Computed values

PET-OMAD-S (machine-learned potential) run on La2Ag4ZnIn3 (Amm2), strained +4.5% in shear between [100] and [010] finished: E_strain = 2.699 meV per atom, τ = 0.834 GPa
r²SCAN run on FrAgSnCl2F4 (C2), biaxially strained by +1.6% in the (001) plane, cell otherwise fixed finished: E_strain = 1.769 meV per atom, mean in-plane stress σ_∥ (positive = tensile) = 0.660 GPa
optB88-vdW run on TiSn3S3Se5 (P3m1), [1-100] axis strained uniaxially by +1.6% finished: E_strain = 1.393 meV per atom, tension-positive uniaxial stress = 1.354 GPa
GGA-PBEsol run on TaP (I4_1md), biaxial ε_∥ = +1.6%, (001) plane finished: E_strain = 9.947 meV per atom, mean in-plane stress σ_∥ (positive = tensile) = 6.411 GPa
GGA-PBEsol run on A15 Ti3Ir (Pm-3n), [110] axis strained uniaxially by +2.25% finished: E_strain = -0.001 meV per atom, tension-positive uniaxial stress = 1.345 GPa
PET-MAD-S 1.6+D3(BJ) (machine-learned potential) run on AlIn3Br12 (C2), biaxial ε_∥ = +1.6%, (100) plane finished: E_strain = 2.627 meV per atom, mean in-plane stress σ_∥ (positive = tensile) = 0.849 GPa
PET-OMAD-S (machine-learned potential) run on PbCdSn2Se4 (P2/m), biaxial ε_∥ = -0.8%, (001) plane finished: E_strain = 0.516 meV per atom, mean in-plane stress σ_∥ (positive = tensile) = -0.401 GPa
GGA-PBEsol run on YScAlN3 (P3m1), +2.4% uniaxial strain along [1-100] finished: E_strain = 5.175 meV per atom, tension-positive uniaxial stress = 6.064 GPa
r²SCAN run on InAl3Ga2N6 (Cm), -1.5% biaxial strain in the (001) plane finished: E_strain = 7.149 meV per atom, mean in-plane stress σ_∥ (positive = tensile) = -6.818 GPa
r²SCAN run on Zr4In2AlGa (Cmmm), biaxial ε_∥ = -2%, (001) plane (remark: doubtful) finished: E_strain = 11.56 meV per atom
r²SCAN run on W18O49 (P2/m), -0.75% biaxial strain in the (001) plane (remark: doubtful) finished: E_strain = 2.392 meV per atom
PET-MAD-S 1.6 (machine-learned potential) run on TiSi2-type TiGe2, [010] axis strained uniaxially by +3% finished: E_strain = 6.950 meV per atom, tension-positive uniaxial stress = 4.490 GPa
PET-MAD-S 1.6 (machine-learned potential) run on Mo4W5 (C2/m), biaxial ε_∥ = -2%, (001) plane finished: E_strain = 16.32 meV per atom, mean in-plane stress σ_∥ (positive = tensile) = -8.376 GPa
EAM (force field) run on σ-Ta2Al, biaxial ε_∥ = +1.2%, (001) plane finished: E_strain = 4.345 meV per atom, mean in-plane stress σ_∥ (positive = tensile) = 3.141 GPa
r2SCAN+rVV10 run on InGa3PSb3 (P3m1), [0001] axis strained uniaxially by +2% finished: E_strain = 4.048 meV per atom, tension-positive uniaxial stress = 2.320 GPa
OFR2 run on SrPdH6 (R-3m), [0001] axis strained uniaxially by -1.5% finished: E_strain = 0.466 meV per atom, tension-positive uniaxial stress = -0.831 GPa